monoclinic KPrSiSe₄ (space group #4)
functional: r2SCAN+rVV10 shifted to the HSE06 gap
index of refraction at 589 nm almost perpendicular to the ab-plane: 2.39
index of refraction along b at a wavelength of 589 nm: 2.46
refractive index for 589 nm light polarised at an angle of 7° to the a-axis: 2.51